SrPtPb6 in P4/mmm by r²SCAN -> density of states within about 0.2 eV of the Fermi level 0.460 states/eV per atom
ordered Mg0.5Zn0.5Sc in Fm-3m by GGA-PBEsol -> density of states within about 0.2 eV of the Fermi level 1.035 states/eV per atom, mean Fermi velocity 2.473 10⁵ m/s, shear modulus (Hill average) 37.93 GPa, Young's modulus (Hill average) 95.15 GPa, elastic constant C11 88.07 GPa, elastic constant C12 52.76 GPa
CaYSe2F in P4/nmm by GGA-PBEsol -> density of states within about 0.2 eV of the Fermi level 0.251 states/eV per atom, elastic constant C11 107.7 GPa, elastic constant C12 45.08 GPa, elastic constant C13 41.46 GPa, elastic constant C33 90.63 GPa, elastic constant C44 -11.07 GPa
Zr4GaN3 in Pm-3m by LDA (VWN) -> density of states within about 0.2 eV of the Fermi level 0.374 states/eV per atom